MgAg4Sb2 (space group R-3m); DFT (r2SCAN); interband ε2 at 3 eV 19; interband ε2 at 5 eV 4.8
Al3Sn (space group Pm-3m); PBEsol+D3(BJ); formation enthalpy 0.1 eV/atom
SrAgScS3 (space group P2_1/m); DFT (r2SCAN); silver electric field gradient (Vzz) 6.01 ×10²¹ V/m²; quadrupole asymmetry parameter for silver 0.05; strontium electric field gradient (Vzz) 1.84 ×10²¹ V/m²; quadrupole asymmetry parameter for strontium 0.09; magnitude of the Sr quadrupole coupling constant 13.6 MHz; frequency of the uppermost Sr NQR line 2.26 MHz
VTe4 (space group P4/mcc); r2SCAN+rVV10; ΔE to next VB (same spin) 0.00 eV
Ba2CaO3 (space group Fddd); the RPA on the rivals' mixture (on r2SCAN's orbitals); RPA energy relative to competing phases 80 meV/atom
RbAgCuBr6 (space group Cm); hybrid DFT (HSE06); largest unsigned sphere-projected magnetic moment among copper sites 0.52 μB
TlLaTiO4 (space group P4/nmm), (001) surface; r2SCAN+rVV10; surface EA (semi-local DFT) 2.05 eV; surface ionization potential (semilocal DFT) 4.73 eV
Tl4Dy3ScS8 (space group R-3m); hybrid DFT (HSE06) (remark: 4f levels left out); theoretical Eg^SOC 1.60 eV
Ba2CaReO6 (space group P-1); PBEsol+U; static dielectric constant 29
galena (lead sulfide); AFQMC on cohesion (against r2SCAN); AFQMC correction to the cohesive energy 0.23 eV/atom
Na4Y2ScInSe8 (space group C2/m); DFT (PBEsol); average volume per atom 24 Å^3/atom
BaLaY3Si3O13 (space group P-3); DFT (r2SCAN); G-modulus 63 GPa; Young's modulus E 164 GPa
Ti2Ni2AlSb (space group I-42d); r2SCAN + spin-orbit coupling (remark: The undoped crystal's own electrons and holes change the coefficient by 10 μV/K or more up to 10¹⁹ per cm³ at 600 K and up to 10²⁰ at 900 K, and the second set's often at heavier doping and lower temperature too. Those values, of which some even have their sign reversed, hang on the gap, and on giving electrons and holes the same relaxation time. HSE06 gives these bands a gap of 0.79 eV); thermopower of the undoped material at 600 K assuming DOS-proportional scattering -576 μV K⁻¹; thermopower of the undoped material at 900 K assuming DOS-proportional scattering -403 μV K⁻¹
CaSn2Pb2S5 (space group Imm2); DFT (r2SCAN); average volume per atom 25 Å^3/atom
InAl4BiSb4 (space group Cm); DFT (PBEsol); lowest optical-branch frequency at the BZ center (negative for an imaginary mode) 39.37 cm-1
CoFeV4O12 (space group P1); r2SCAN+U; average atomic basin volume of cobalt from Bader analysis 9.2 Å³; average atomic basin volume of iron from Bader analysis 9.3 Å³; average atomic basin volume of vanadium from Bader analysis 7.4 Å³; average atomic basin volume of oxygen from Bader analysis 15.9 Å³
ordered Hf0.5Zr0.5O2 (space group Pc), La substituting for Hf complexed with Y substituting for Zr, ordered alloy structure; hybrid DFT (HSE06); metastable acceptor ionization energy (1−/0) 1.31 eV; metastable acceptor level (1−/0) below Ec 4.27 eV; metastable double acceptor level (2−/1−) above Ev 0.82 eV; metastable double acceptor level (2−/1−) below Ec 4.76 eV
Rb3Na(CO3)2 (space group P-3m1); DFT (r2SCAN); nearest-neighbour C–O distance 1.29 Å; nearest-neighbour Na–O distance 2.51 Å; nearest-neighbour Rb–O distance 2.83 Å
Ca2ScAlSe5 (space group Cmc2_1); DFT (r2SCAN); theoretical min. direct gap 1.93 eV
AgAuSnO2 (space group C2/c); LAK; directional harmonic mean hole mass ⟨1/mh*⟩⁻¹ 0.491 m0
TeAsCl (space group P3m1), nanosheet, 2-layer slab; GLLB-SC; directional harmonic mean hole mass ⟨1/mh*⟩⁻¹ 0.889 m0
Fr4AgBr3 (space group Cmmm); DFT (PBEsol); lowest optical-branch frequency at the BZ center (negative for an imaginary mode) 17.48 cm-1; ε∞ (isotropic average) 3.297; polarization-averaged long-wavelength refractive index 1.816
NiCuAs (space group P4/nmm); DFT (r2SCAN); free-carrier plasma energy without interband screening 5.51 eV; minimum unscreened plasma energy over polarizations 5.22 eV; energy of the lowest plasmon mode 17.46 eV; LSPR quality factor −ε′/ε″ (λ = 633 nm) 0.28; solar absorptance of an opaque sample 41 %; luminous transmittance T_lum for a 10 nm thin film 34 %
TiTa2C2 (space group C2/c); DFT (r2SCAN); G-modulus 105 GPa; Young's modulus E 275 GPa; negative ratio of transverse to axial strain 0.30; crystallographic density Dx 11.4 g cm⁻³; bulk modulus 232 GPa; universal anisotropy 0.98